Task: estimate the DFT-r2SCAN result for Cd2STe (space group I-42d).
Answer: elastic constant C44 23.25 GPa, Poisson's ratio (Hill average) 0.357, longitudinal speed of sound in a polycrystal 3.632 km/s, transverse speed of sound in a polycrystal 1.711 km/s and elastic Debye temperature 184.5 K

Q: What does DFT-r2SCAN give for Sr2MgGa4Al3 (space group P-4m2)?
A: The wavelength (dip in reflectance) is 690 nm and the reflectance (dip in reflectance) is 51 %.

Task: estimate the DFT-r2SCAN result for Si8O17 (space group Imm2).
Answer: density 1.83 g/cm³, energy above competing phases 38 meV/atom and cohesive energy 6.29 eV/atom

Task: estimate the DFT-r2SCAN result for a (100)-oriented AgAsS surface (space group Pnma).
Answer: surface ionization energy 4.74 eV

Q: What does r²SCAN+U+rVV10 shifted to the HSE06 gap give for Rb2KVI6 (space group R-3)?
A: The refractive index at 589 nm (across c) is 2.15 and the refractive index at 589 nm (along c) is 2.49.

Task: estimate the r²SCAN+rVV10 with HSE06 band edges result for Na(100) deposited on PtO2(110) (remark: this method failed a lab check: a barrier's change between two metals on one substrate).
Answer: electron barrier 1.04 eV and hole barrier 1.07 eV

Q: What does DFT-r2SCAN give for Pd6AgAu5 (space group P2/m)?
A: The plasma frequency is 5.91 eV, the rms Fermi velocity is 6.91 ×10⁵ m/s, the resistivity times mean free path is 10.8 ×10⁻¹⁶ Ω m², the lowest plasma frequency is 5.57 eV, the highest plasma frequency is 6.28 eV and the resistivity times mean free path along best axis is 9.27 ×10⁻¹⁶ Ω m².

Task: estimate the r²SCAN with HSE06 band edges result for cobalt incorporated on the lanthanum sublattice in tetragonal lanthanum oxyfluoride.
Answer: zero phonon line (electron capture at charge 0) 3.38 eV, relaxation energy (electron capture at charge 0) 1.10 eV, mean phonon energy (electron capture at charge 0) 62 meV, lower bound on the Huang Rhys factor (electron capture at charge 0) 17.7 and emission peak if radiative (electron capture at charge 0) 2.28 eV

Q: What does r²SCAN+U give for Ni2GaO2(BO3) (space group Pbam)?
A: The net magnetic moment is 0.00 μB/atom.

Q: What does r²SCAN+U give for Rb2Mn3O4 (space group C2/c)?
A: The nearest neighbours (Mn–O) is 2.03 Å and the nearest neighbours (Rb–O) is 2.84 Å.

Task: estimate the DFT-r2SCAN result for La2Pd5Zn12 (space group R-3m).
Answer: permittivity at 633 nm (ε1) -10 and permittivity at 633 nm (ε2) 14

Task: estimate the DFT-r2SCAN result for La4Ru2Ag5 (space group P2/m).
Answer: mean Bader charge (La) 1.36 e, mean Bader charge (Ru) -1.09 e and mean Bader charge (Ag) -0.65 e

Task: estimate the r²SCAN+U result for Zn3CoO4 (space group Pmn21) (at 300 K).
Answer: lattice thermal conductivity within one 100 nm grain (a) 17 W/(m K), lattice thermal conductivity within one 100 nm grain (b) 18 W/(m K) and lattice thermal conductivity within one 100 nm grain (c) 22 W/(m K)

Q: What does DFT-r2SCAN give for Sc3Zn9Al2 (space group Immm)?
A: The absorption of a small sphere in water (400 to 700 nm) is 15 μm²/μm³ and the absorption of a small sphere in water (700 to 1350 nm) is 5.1 μm²/μm³.

Task: estimate the DFT-r2SCAN result for NbCuGeSi (space group P4/nmm).
Answer: electrons per atom (filled shells, Nb 4d) 4.6, band centre from the Fermi level (filled shells, Nb 4d) -2.93 eV, electrons per atom (filled shells, Cu 3d) 9.7, band centre from the Fermi level (filled shells, Cu 3d) -3.84 eV, electrons per atom (filled shells, Ge 4s) 1.3 and band centre from the Fermi level (filled shells, Ge 4s) -9.75 eV

Q: What does DFT-r2SCAN give for Na4Ru(NO2)6·H2O (space group C2/c)?
A: The field gradient Vzz (Ru) is 3.07 ×10²¹ V/m², the field gradient's asymmetry (Ru) is 0.30, the quadrupole coupling size (Ru) is 34.1 MHz, the highest NQR line (Ru) is 10.1 MHz, the field gradient Vzz (H) is 3.69 ×10²¹ V/m² and the field gradient's asymmetry (H) is 0.10.

Task: estimate the DFT-r2SCAN result for YRhSn (space group Pnma).
Answer: states at Fermi level with spin-orbit coupling 0.52 per eV per atom

Task: estimate the DFT-r2SCAN result for HfTa2Nb2 (space group R-3m).
Answer: resistivity times mean free path along worst axis 8.44 ×10⁻¹⁶ Ω m²

Task: estimate the DFT-r2SCAN result for CaZrPt2Ga2 (space group P-3m1).
Answer: unscreened plasma energy of free electrons 4.45 eV, least unscreened plasma energy over polarisations 4.01 eV, lowest plasmon 13.42 eV, sunlight absorbed by an opaque piece 47 %, daylight through a 10 nm film 34 % and width of hyperbolic range 0.00 eV

Task: estimate the r²SCAN+D3(BJ) result for ZnSnF6 (space group P312).
Answer: formation energy -2.69 eV/atom

Q: What does r²SCAN+rVV10 give for IrTe6Br3 (space group R-3c) (at 300 K)?
A: The frequency below which heat is carried in 100 nm grains (50%) is 47 cm-1 and the frequency below which heat is carried in 100 nm grains (90%) is 106 cm-1.

Task: estimate the r²SCAN+rVV10 result for Ag3AuCl8 (space group C2/m).
Answer: net magnetic moment 0.00 μB/atom

Task: estimate the DFT-r2SCAN result for the (010) surface of CaAgPO4 (space group Cmcm) (ending in half a plane of O over Ag, from the bulk band edges).
Answer: surface electron affinity 4.00 eV

Q: What does Boltzmann equation in r²SCAN give for La3BiThO4Te (space group P4mm) (temperature: 300)?
A: The mean lattice thermal conductivity at 300 K by the Boltzmann equation in r2SCAN is 5.91 W/(m K), the lattice thermal conductivity in r2SCAN at 300 K in the worst direction is 2.44 W/(m K), the ratio of the lattice thermal conductivity in r2SCAN at 300 K in the best direction to that in the worst is 3.1, the mean width of the phonons, as a share of their frequency, in r2SCAN at 300 K is 1.6 % and the share of the lattice thermal conductivity that is tunnelling between modes at 300 K by the Boltzmann equation in r2SCAN is 2.56 %.

Task: estimate the DFT-r2SCAN result for ZrPd5 (space group Cmmm).
Answer: density of states within about 0.2 eV of the Fermi level 0.357 states/eV per atom

Task: estimate the r²SCAN+U result for Sc3VO6 (space group R-3).
Answer: vibrational free energy (50 K) 69 meV/atom, vibrational free energy (100 K) 68 meV/atom, vibrational free energy (200 K) 62 meV/atom, vibrational free energy (298 K) 49 meV/atom, vibrational free energy (600 K) -28 meV/atom and vibrational free energy (1000 K) -184 meV/atom

Q: What does DFT-r2SCAN give for Rh2Ga (space group P63/mmc)?
A: The states at the Fermi level is 0.59 per eV per atom.

Task: estimate the DFT-r2SCAN result for Ag3Cu2NiSb2 (space group R3m).
Answer: density of states within about 0.2 eV of the Fermi level 0.244 states/eV per atom

Task: estimate the r²SCAN+rVV10 result for Ga4SbAs3 (space group P-43m).
Answer: vibrational free energy (50 K) 31 meV/atom, vibrational free energy (100 K) 27 meV/atom, vibrational free energy (200 K) 8 meV/atom, vibrational free energy (298 K) -22 meV/atom, vibrational free energy (600 K) -156 meV/atom and vibrational free energy (1000 K) -394 meV/atom

Q: What does DFT-r2SCAN give for ScW24Mo7 (space group Fm-3m)?
A: The net magnetic moment is 0.00 μB/atom.

Q: What does r²SCAN+D3(BJ) give for Sb2Se2Te (space group R-3m) (-1% uniaxial strain along [11-20])?
A: The lowest optical phonon at the zone centre (negative if imaginary) is 45.95 cm⁻¹.

Q: What does DFT-r2SCAN give for LaNi2SnSb (space group P4/nmm)?
A: The electrons per atom (filled shells, Sb 5p) is 3.4 and the band centre from the Fermi level (filled shells, Sb 5p) is -3.90 eV.